Simulation summary

Q: What does DFT-r2SCAN give for CaRuPdSi2 [I-4m2, no. 119]?
A: The bulk modulus is 127 GPa.

Q: What does LAK give for Mg14AlSn [P312, no. 149]?
A: The density of states within about 0.4 eV of the Fermi level is 0.403 states/eV per atom.

Task: estimate the DFT-r2SCAN result for CaAg2 [P6/mmm, no. 191].
Answer: states at the Fermi level per eV per atom of its element (Ca 3d) 0.33 and states at the Fermi level per eV per atom of its element (Ag 4d) 0.025

Q: What does DFT-HSE06 give for MgZnSe2 [P1, no. 1]?
A: The calculated band gap is 2.90 eV.

Task: estimate the DFT-r2SCAN result for Na2LaYF8 [I-4m2, no. 119].
Answer: mean Bader basin volume (Na) 8.3 Å³, mean Bader basin volume (La) 17.7 Å³, mean Bader basin volume (Y) 12.0 Å³ and mean Bader basin volume (F) 15.2 Å³

Task: estimate the PBE+U result for Cr2O3 [R-3c, no. 167] (remark: the highest polar mode's).
Answer: TO phonon at Γ 579 cm⁻¹

Task: estimate the r²SCAN with HSE06 band edges result for S-site N in gudmundite (FeSbS) (remark: further charges may be stable).
Answer: zero phonon line (hole capture at charge -1) 0.89 eV, relaxation energy (hole capture at charge -1) 0.18 eV, mean phonon energy (hole capture at charge -1) 34 meV, lower bound on the Huang Rhys factor (hole capture at charge -1) 5.2, classical barrier to nonradiative capture (hole capture at charge -1) 0.73 eV and emission peak if radiative (hole capture at charge -1) 0.71 eV

Q: What does DFT-r2SCAN give for Mn4Ni8Ga3Ge [R-3m]?
A: The field gradient Vzz (Ge) is 0.18 ×10²¹ V/m², the field gradient's asymmetry (Ge) is 0.00, the quadrupole coupling size (Ge) is 0.842 MHz and the highest NQR line (Ge) is 0.140 MHz.

Task: estimate the DFT-r2SCAN result for Sc8Te [P-62m, no. 189].
Answer: field gradient Vzz (Te) -17.2 ×10²¹ V/m² and field gradient's asymmetry (Te) 0.00

Task: estimate the r²SCAN+rVV10 result for HgMn4S8 [P-1, no. 2].
Answer: volume 20.5 Å³ per atom

Q: What does r²SCAN+rVV10 give for trigonal Te [P3121, no. 152]?
A: The net magnetic moment is 0.00 μB per atom.

Q: What does TASK give for CdNb2O6 [C2/m] (-3.6% biaxial strain in the (001) plane)?
A: The onset of strong absorption (10 per μm) is 5.082 eV, the reflectance at 589 nm is 12.49 %, the refractive index at 589 nm is 2.093, the extinction coefficient at 589 nm is 0.000, the refractive index at 193 nm is 2.453 and the extinction coefficient at 193 nm is 1.276.

Q: What does DFT-HSE06 give for NbSe2ICl [P-1]?
A: The calculated band gap is 1.79 eV.

Task: estimate the DFT-r2SCAN result for Ti5C4O [C2/m, no. 12].
Answer: volume 10.1 Å³ per atom

Q: What does DFT-r2SCAN give for Rh2PtInB [P4/mmm, no. 123]?
A: The states at the Fermi level is 0.11 per eV per atom.

Task: estimate the PET-MAD-S 1.6 (machine-learned potential) result for chalcopyrite CuInSe2 [I-42d] (+1.6% uniaxial strain along [110]).
Answer: energy relative to the unstrained cell 1.044 meV/atom and uniaxial stress, positive in tension 0.866 GPa

Q: What does rev-vdW-DF2 give for zircon-type YAsO4 [I41/amd, no. 141]?
A: The calculated band gap is 3.93 eV.

Task: estimate the DFT-r2SCAN result for non-crystalline W70Al30 (remark: a learned potential made the glass; some cells are partly ordered).
Answer: density 14.3 g/cm³

Q: What does HSEsol give for the (100) surface of Zn3SSeTe [Imm2] (6.0 Å film)?
A: The surface electron affinity is 3.46 eV.

Q: What does DFT-HSE06 give for BiCm3Sn4O14 [R-3m, no. 166]?
A: The calculated band gap is 3.84 eV.

Q: What does DFT-r2SCAN give for La2CuN2F2 [I4/mmm, no. 139] (temp. 600 K)?
A: The frequency below which heat is carried in 100 nm grains (50%) is 87 cm-1 and the frequency below which heat is carried in 100 nm grains (90%) is 268 cm-1.

Task: estimate the DFT-r2SCAN result for PdAuAl [P-1].
Answer: permittivity at 633 nm (ε1) -6.7 and permittivity at 633 nm (ε2) 14

Task: estimate the DFT-HSE06 result for a (1 1 0)-oriented MgHg2Te3 surface [Cmc21, no. 36] (Hg2Te2 termination above MgHgTe2, from the bulk band edges).
Answer: surface electron affinity 4.43 eV

Q: What does DFT-r2SCAN give for Ag4BrClF2 [Pmmn, no. 59]?
A: The energy above hull is 40 meV/atom, the cohesive energy is 2.80 eV/atom and the density is 5.88 g/cm³.